Calculated properties

According to PBEsol, hexagonal ScW2C3 (space group P6_3/mmc) (wavelength: 633, thickness: 10) has a yellowness b* of -6, a chroma C* of 8, a share of sunlight that a flat surface absorbs of 56 %, a transmittance of daylight through a film 10 nm thick of 37 %, a width of the hyperbolic range of photon energy of 0.00 eV and a contrast of the reflectance between polarisations at 633 nm of 2 points.